First-principles data

[MACE-MPA-0 (machine-learned potential)] monoclinic Sr2InReO6 (space group P21/c): unit cell volume (Z = 2) = 273.8 Å³
[r2SCAN+rVV10] monoclinic K2AgPdBr6 (space group P21/c): unit cell volume (20 atoms) = 564.0 Å³
[LDA] orthorhombic CsRbLi4Sb2 (space group Pmm2): unit cell volume (8 atoms) = 227.2 Å³
[PBEsol] triclinic Ag4AlGa3Te8 (space group P1): unit cell volume = 461.9 Å³, number of formula units Z = 1
[PBEsol] tetragonal Ba2HfO4 (space group I4/mmm): unit cell volume = 228.0 Å³, number of atoms in the cell = 14
[r2SCAN] monoclinic Li2AlGaSe4 (space group C2): unit cell volume = 371.7 Å³, number of atoms in the cell = 16, volume per atom = 23.23 Å³
[MACE-MPA-0+D3(BJ) (machine-learned potential)] tetragonal Ba2CaNSb (space group P4/mmm): unit cell volume = 146.7 Å³, number of atoms in the cell = 5
[PET-OMat-S (machine-learned potential)] Hf3N4 (space group I-43d): unit cell volume (Z = 4) = 434.6 Å³
[PBEsol] tetragonal LuScTi4Co6 (space group I4/mmm): unit cell volume (24 atoms) = 326.8 Å³, volume per atom = 13.62 Å³
[LDA] monoclinic MgZn6O7 (space group C2/m): unit cell volume = 261.6 Å³, number of atoms in the cell = 28
[rev-vdW-DF2] Fe2AsCl (space group P4mm): unit cell volume (4 atoms) = 70.99 Å³
[r2SCAN] monoclinic LiY2CuSe4 (space group P21/c): unit cell volume = 771.5 Å³, number of atoms in the cell = 32, volume per atom = 24.11 Å³
[HSE06] Ti10TaNb (space group C2/m): unit cell volume = 418.7 Å³, number of formula units Z = 2
[r2SCAN] monoclinic RuOF3 (space group Cc): unit cell volume = 244.8 Å³, number of atoms in the cell = 20
[EAM (force field)] FePtNi2 (space group Cmmm): unit cell volume = 91.57 Å³, number of atoms in the cell = 8, volume per atom = 11.45 Å³
[PBE] cubic Cd4TeSe3 (space group P-43m): unit cell volume = 250.9 Å³, number of formula units Z = 1
[r2SCAN+rVV10] tetragonal Co2AlGe2 (space group P-4c2): unit cell volume = 266.4 Å³, number of formula units Z = 4
[TPSS] tetragonal CaMnO2 (space group P4/mmm) (remark: not the ground state): unit cell volume = 48.06 Å³, number of formula units Z = 1
[PBEsol] tetragonal Cu3WAs2 (space group P-4m2): unit cell volume (Z = 1) = 86.42 Å³
[r2SCAN] hexagonal Y3Ni2PdIn3 (space group P-62m): unit cell volume = 186.3 Å³, number of atoms in the cell = 9, volume per atom = 20.70 Å³
[r2SCAN+U+rVV10] O3-type potassium chromite: unit cell volume (hexagonal axes, 12 atoms) = 142.3 Å³
[r2SCAN] CaScF5 (space group Immm): unit cell volume (Z = 2) = 223.0 Å³
[r2SCAN] Ni2BiSb (space group P-6m2): unit cell volume (4 atoms) = 72.76 Å³, volume per atom = 18.19 Å³
[r2SCAN] orthorhombic Ti6Zn5In (space group Immm): unit cell volume (Z = 2) = 384.7 Å³, volume per atom = 16.03 Å³
[r2SCAN+rVV10] KInO2 (space group R-3m): unit cell volume (hexagonal axes) = 171.5 Å³, number of formula units Z = 3
[r2SCAN] orthorhombic InGa3AsBiSb2 (space group Fmm2): unit cell volume (Z = 8) = 1889 Å³
[r2SCAN+U] triclinic Ac5Np2O12 (space group P1): unit cell volume = 349.2 Å³, number of atoms in the cell = 19
[r2SCANh] tetragonal BiScO4 (space group I41md): unit cell volume (Z = 4) = 307.2 Å³
[MS2] rock-salt barium monoxide (space group Fm-3m): unit cell volume (8 atoms) = 169.0 Å³
[r2SCAN] orthorhombic MgCd3Zr4Bi4 (space group Amm2): unit cell volume (24 atoms) = 604.2 Å³
[PBE] tetragonal silicon disulfide (space group I-42d): unit cell volume = 278.8 Å³, number of atoms in the cell = 12
[r2SCAN] ScAlW3O12 (space group P213): unit cell volume = 1208 Å³, number of atoms in the cell = 68